Simulation summary

Q: What does r²SCAN give for Cu$_{5}$Na$_{8}$O$_{10}$ in #8?
A: The heat capacity at 50 K and constant volume is 83 J/(mol K), the heat capacity at 100 K and constant volume is 223 J/(mol K), the heat capacity at 200 K and constant volume is 396 J/(mol K), the heat capacity at 298 K and constant volume is 474 J/(mol K), the heat capacity at 600 K and constant volume is 545 J/(mol K) and the heat capacity at 1000 K and constant volume is 564 J/(mol K).

Task: estimate the r2SCAN+rVV10 result for BiScSe$_{3}$ in #11.
Answer: heat capacity at 50 K and constant volume 51.0 J/(mol K), heat capacity at 100 K and constant volume 91.5 J/(mol K), heat capacity at 200 K and constant volume 114.0 J/(mol K), heat capacity at 298 K and constant volume 120.0 J/(mol K), heat capacity at 600 K and constant volume 123.5 J/(mol K) and heat capacity at 1000 K and constant volume 124.5 J/(mol K)

Task: estimate the r²SCAN result for SrMnOSe in P21/m.
Answer: heat capacity at 50 K and constant volume 29.6 J/(mol K), heat capacity at 100 K and constant volume 58.0 J/(mol K), heat capacity at 200 K and constant volume 81.2 J/(mol K), heat capacity at 298 K and constant volume 89.6 J/(mol K), heat capacity at 600 K and constant volume 96.8 J/(mol K) and heat capacity at 1000 K and constant volume 98.8 J/(mol K)

Task: estimate the r2SCAN+U+rVV10 result for 1T-Cl$_{2}$V.
Answer: heat capacity at 50 K and constant volume 14.1 J/(mol K), heat capacity at 100 K and constant volume 39.0 J/(mol K), heat capacity at 200 K and constant volume 61.8 J/(mol K), heat capacity at 298 K and constant volume 68.4 J/(mol K), heat capacity at 600 K and constant volume 73.2 J/(mol K) and heat capacity at 1000 K and constant volume 74.1 J/(mol K)
Experiment gives it a heat capacity of 72.22 J/(mol K) (298 K).

Task: estimate the r²SCAN result for delafossite CuO$_{2}$Sc in #166.
Answer: heat capacity at 50 K and constant volume 16.0 J/(mol K), heat capacity at 100 K and constant volume 34.4 J/(mol K), heat capacity at 200 K and constant volume 62.8 J/(mol K), heat capacity at 298 K and constant volume 78.0 J/(mol K), heat capacity at 600 K and constant volume 93.2 J/(mol K) and heat capacity at 1000 K and constant volume 97.2 J/(mol K)

Task: estimate the r²SCAN result for Ca$_{2}$MoO$_{6}$Zn in #146.
Answer: heat capacity at 50 K and constant volume 31 J/(mol K), heat capacity at 100 K and constant volume 87 J/(mol K), heat capacity at 200 K and constant volume 161 J/(mol K), heat capacity at 298 K and constant volume 197 J/(mol K), heat capacity at 600 K and constant volume 233 J/(mol K) and heat capacity at 1000 K and constant volume 243 J/(mol K)

Q: What does r²SCAN give for KZn(BH4)3 in R3?
A: The heat capacity at 50 K and constant volume is 60 J/(mol K), the heat capacity at 100 K and constant volume is 100 J/(mol K), the heat capacity at 200 K and constant volume is 151 J/(mol K), the heat capacity at 298 K and constant volume is 185 J/(mol K), the heat capacity at 600 K and constant volume is 269 J/(mol K) and the heat capacity at 1000 K and constant volume is 335 J/(mol K).

Q: What does r2SCAN+rVV10 give for Li$_{2}$Sn(OH)$_{6}$·2H$_{2}$O in #14?
A: The heat capacity at 50 K and constant volume is 27 J/(mol K), the heat capacity at 100 K and constant volume is 86 J/(mol K), the heat capacity at 200 K and constant volume is 187 J/(mol K), the heat capacity at 298 K and constant volume is 256 J/(mol K), the heat capacity at 600 K and constant volume is 365 J/(mol K) and the heat capacity at 1000 K and constant volume is 424 J/(mol K).

Q: What does r2SCAN+U give for CrCu$_{2}$O$_{4}$Sc in #164?
A: The heat capacity at 50 K and constant volume is 28.8 J/(mol K), the heat capacity at 100 K and constant volume is 63.2 J/(mol K), the heat capacity at 200 K and constant volume is 120.0 J/(mol K), the heat capacity at 298 K and constant volume is 152.0 J/(mol K), the heat capacity at 600 K and constant volume is 184.8 J/(mol K) and the heat capacity at 1000 K and constant volume is 194.4 J/(mol K).

Task: estimate the r²SCAN result for AlN in Fm-3m.
Answer: heat capacity at 50 K and constant volume 0.4 J/(mol K), heat capacity at 100 K and constant volume 5.0 J/(mol K), heat capacity at 200 K and constant volume 20.4 J/(mol K), heat capacity at 298 K and constant volume 31.4 J/(mol K), heat capacity at 600 K and constant volume 44.0 J/(mol K) and heat capacity at 1000 K and constant volume 47.6 J/(mol K)
As measured, AlN (wurtzite, P63mc) has a heat capacity of 30.1 J/(mol K) (298 K).

Q: What does r2SCAN+U give for Cr$_{2}$F$_{6}$In in #5?
A: The heat capacity at 50 K and constant volume is 55.8 J/(mol K), the heat capacity at 100 K and constant volume is 104.4 J/(mol K), the heat capacity at 200 K and constant volume is 164.7 J/(mol K), the heat capacity at 298 K and constant volume is 191.7 J/(mol K), the heat capacity at 600 K and constant volume is 215.1 J/(mol K) and the heat capacity at 1000 K and constant volume is 221.4 J/(mol K).

Task: estimate the r2SCAN+U result for CaMnO$_{3}$ in #148.
Answer: heat capacity at 50 K and constant volume 9.0 J/(mol K), heat capacity at 100 K and constant volume 31.0 J/(mol K), heat capacity at 200 K and constant volume 71.0 J/(mol K), heat capacity at 298 K and constant volume 93.0 J/(mol K), heat capacity at 600 K and constant volume 115.0 J/(mol K) and heat capacity at 1000 K and constant volume 121.0 J/(mol K)

Task: estimate the r2SCAN+rVV10 result for Ag3VSeS3 in R3m.
Answer: heat capacity at 50 K and constant volume 68.8 J/(mol K), heat capacity at 100 K and constant volume 117.6 J/(mol K), heat capacity at 200 K and constant volume 166.4 J/(mol K), heat capacity at 298 K and constant volume 182.4 J/(mol K), heat capacity at 600 K and constant volume 195.2 J/(mol K) and heat capacity at 1000 K and constant volume 197.6 J/(mol K)

Q: What does r2SCAN+U give for B$_{2}$Ba$_{2}$MnO$_{6}$ in #166?
A: The heat capacity at 50 K and constant volume is 45 J/(mol K), the heat capacity at 100 K and constant volume is 102 J/(mol K), the heat capacity at 200 K and constant volume is 162 J/(mol K), the heat capacity at 298 K and constant volume is 194 J/(mol K), the heat capacity at 600 K and constant volume is 241 J/(mol K) and the heat capacity at 1000 K and constant volume is 260 J/(mol K).

Q: What does r2SCAN+U give for MgO$_{8}$P$_{2}$SrV in #2?
A: The heat capacity at 50 K and constant volume is 31 J/(mol K), the heat capacity at 100 K and constant volume is 88 J/(mol K), the heat capacity at 200 K and constant volume is 169 J/(mol K), the heat capacity at 298 K and constant volume is 217 J/(mol K), the heat capacity at 600 K and constant volume is 283 J/(mol K) and the heat capacity at 1000 K and constant volume is 308 J/(mol K).

Task: estimate the r2SCAN+rVV10 result for PtSnS4 in P2/m.
Answer: heat capacity at 50 K and constant volume 25.8 J/(mol K), heat capacity at 100 K and constant volume 66.6 J/(mol K), heat capacity at 200 K and constant volume 115.8 J/(mol K), heat capacity at 298 K and constant volume 132.6 J/(mol K), heat capacity at 600 K and constant volume 145.2 J/(mol K) and heat capacity at 1000 K and constant volume 148.2 J/(mol K)

Q: What does r2SCAN+rVV10 give for demicheleite-(Br) (BiBrS)?
A: The heat capacity at 50 K and constant volume is 34.5 J/(mol K), the heat capacity at 100 K and constant volume is 53.7 J/(mol K), the heat capacity at 200 K and constant volume is 67.5 J/(mol K), the heat capacity at 298 K and constant volume is 71.1 J/(mol K), the heat capacity at 600 K and constant volume is 73.8 J/(mol K) and the heat capacity at 1000 K and constant volume is 74.4 J/(mol K).

Q: What does r²SCAN give for MnP-type PdSi?
A: The heat capacity at 50 K and constant volume is 10.6 J/(mol K), the heat capacity at 100 K and constant volume is 26.2 J/(mol K), the heat capacity at 200 K and constant volume is 40.8 J/(mol K), the heat capacity at 298 K and constant volume is 45.4 J/(mol K), the heat capacity at 600 K and constant volume is 48.6 J/(mol K) and the heat capacity at 1000 K and constant volume is 49.4 J/(mol K).

Task: estimate the r2SCAN+U+rVV10 result for MnMo$_{2}$O$_{8}$ in #2.
Answer: heat capacity at 50 K and constant volume 26 J/(mol K), heat capacity at 100 K and constant volume 75 J/(mol K), heat capacity at 200 K and constant volume 150 J/(mol K), heat capacity at 298 K and constant volume 194 J/(mol K), heat capacity at 600 K and constant volume 246 J/(mol K) and heat capacity at 1000 K and constant volume 263 J/(mol K)

Q: What does r2SCAN+U give for F$_{9}$Ni$_{2}$Ra$_{2}$Rb in #160?
A: The heat capacity at 50 K and constant volume is 85 J/(mol K), the heat capacity at 100 K and constant volume is 185 J/(mol K), the heat capacity at 200 K and constant volume is 280 J/(mol K), the heat capacity at 298 K and constant volume is 314 J/(mol K), the heat capacity at 600 K and constant volume is 339 J/(mol K) and the heat capacity at 1000 K and constant volume is 346 J/(mol K).

Q: What does r2SCAN+rVV10 give for PRbSSe$_{2}$ in #71?
A: The heat capacity at 50 K and constant volume is 54.5 J/(mol K), the heat capacity at 100 K and constant volume is 80.0 J/(mol K), the heat capacity at 200 K and constant volume is 103.0 J/(mol K), the heat capacity at 298 K and constant volume is 112.5 J/(mol K), the heat capacity at 600 K and constant volume is 121.5 J/(mol K) and the heat capacity at 1000 K and constant volume is 123.5 J/(mol K).

Task: estimate the r²SCAN result for Al$_{2}$F$_{2}$O$_{8}$P$_{2}$Sr in #19.
Answer: heat capacity at 50 K and constant volume 27 J/(mol K), heat capacity at 100 K and constant volume 82 J/(mol K), heat capacity at 200 K and constant volume 180 J/(mol K), heat capacity at 298 K and constant volume 242 J/(mol K), heat capacity at 600 K and constant volume 324 J/(mol K) and heat capacity at 1000 K and constant volume 354 J/(mol K)

Q: What does r²SCAN give for Mg$_{2}$O$_{3}$Zn in #164?
A: The heat capacity at 50 K and constant volume is 7.8 J/(mol K), the heat capacity at 100 K and constant volume is 35.4 J/(mol K), the heat capacity at 200 K and constant volume is 89.4 J/(mol K), the heat capacity at 298 K and constant volume is 115.8 J/(mol K), the heat capacity at 600 K and constant volume is 139.8 J/(mol K) and the heat capacity at 1000 K and constant volume is 145.8 J/(mol K).

Task: estimate the r²SCAN result for BaLu2O4 in Pnma.
Answer: heat capacity at 50 K and constant volume 32.9 J/(mol K), heat capacity at 100 K and constant volume 74.2 J/(mol K), heat capacity at 200 K and constant volume 125.3 J/(mol K), heat capacity at 298 K and constant volume 147.7 J/(mol K), heat capacity at 600 K and constant volume 167.3 J/(mol K) and heat capacity at 1000 K and constant volume 171.5 J/(mol K)

Q: What does r²SCAN give for LaNiSi$_{2}$ in #63?
A: The heat capacity at 50 K and constant volume is 19.2 J/(mol K), the heat capacity at 100 K and constant volume is 51.6 J/(mol K), the heat capacity at 200 K and constant volume is 81.6 J/(mol K), the heat capacity at 298 K and constant volume is 90.8 J/(mol K), the heat capacity at 600 K and constant volume is 97.2 J/(mol K) and the heat capacity at 1000 K and constant volume is 98.8 J/(mol K).

Q: What does r²SCAN give for Ca$_{2}$O$_{10}$Si$_{2}$SnTi in #2?
A: The heat capacity at 50 K and constant volume is 34 J/(mol K), the heat capacity at 100 K and constant volume is 104 J/(mol K), the heat capacity at 200 K and constant volume is 214 J/(mol K), the heat capacity at 298 K and constant volume is 278 J/(mol K), the heat capacity at 600 K and constant volume is 357 J/(mol K) and the heat capacity at 1000 K and constant volume is 382 J/(mol K).

Q: What does r2SCAN+rVV10 give for defect chalcopyrite In$_{2}$Te$_{4}$Zn?
A: The heat capacity at 50 K and constant volume is 85.4 J/(mol K), the heat capacity at 100 K and constant volume is 137.2 J/(mol K), the heat capacity at 200 K and constant volume is 163.8 J/(mol K), the heat capacity at 298 K and constant volume is 169.4 J/(mol K), the heat capacity at 600 K and constant volume is 173.6 J/(mol K) and the heat capacity at 1000 K and constant volume is 174.3 J/(mol K).

Q: What does r2SCAN+rVV10 give for Cs3Sr2USe6 in C2/m?
A: The heat capacity at 50 K and constant volume is 157 J/(mol K), the heat capacity at 100 K and constant volume is 245 J/(mol K), the heat capacity at 200 K and constant volume is 283 J/(mol K), the heat capacity at 298 K and constant volume is 292 J/(mol K), the heat capacity at 600 K and constant volume is 298 J/(mol K) and the heat capacity at 1000 K and constant volume is 299 J/(mol K).

Q: What does r²SCAN give for CsO$_{8}$S$_{2}$Tl in #147?
A: The heat capacity at 50 K and constant volume is 72 J/(mol K), the heat capacity at 100 K and constant volume is 116 J/(mol K), the heat capacity at 200 K and constant volume is 168 J/(mol K), the heat capacity at 298 K and constant volume is 204 J/(mol K), the heat capacity at 600 K and constant volume is 260 J/(mol K) and the heat capacity at 1000 K and constant volume is 283 J/(mol K).

Task: estimate the r²SCAN result for SnSrZn in #194.
Answer: heat capacity at 50 K and constant volume 36.9 J/(mol K), heat capacity at 100 K and constant volume 60.0 J/(mol K), heat capacity at 200 K and constant volume 70.5 J/(mol K), heat capacity at 298 K and constant volume 72.9 J/(mol K), heat capacity at 600 K and constant volume 74.4 J/(mol K) and heat capacity at 1000 K and constant volume 74.7 J/(mol K)

Q: What does r²SCAN give for DyLiSe$_{2}$ in #166?
A: The heat capacity at 50 K and constant volume is 35.2 J/(mol K), the heat capacity at 100 K and constant volume is 71.6 J/(mol K), the heat capacity at 200 K and constant volume is 91.2 J/(mol K), the heat capacity at 298 K and constant volume is 95.6 J/(mol K), the heat capacity at 600 K and constant volume is 98.8 J/(mol K) and the heat capacity at 1000 K and constant volume is 99.6 J/(mol K).

Q: What does r2SCAN+rVV10 give for BFS in #11?
A: The heat capacity at 50 K and constant volume is 9.6 J/(mol K), the heat capacity at 100 K and constant volume is 21.6 J/(mol K), the heat capacity at 200 K and constant volume is 40.8 J/(mol K), the heat capacity at 298 K and constant volume is 51.9 J/(mol K), the heat capacity at 600 K and constant volume is 66.0 J/(mol K) and the heat capacity at 1000 K and constant volume is 71.1 J/(mol K).